Simulation summary

PaNaRbS3 [P2_1/m]
functional: r2SCAN+rVV10
average Rb Bader charge: 0.79 e
average Na Bader charge: 0.87 e
average Pa Bader charge: 2.22 e
average S Bader charge: -1.29 e

Al8Zr3Y [R3m]
functional: r²SCAN
average Y Bader charge: 1.36 e
average Zr Bader charge: 0.95 e
average Al Bader charge: -0.53 e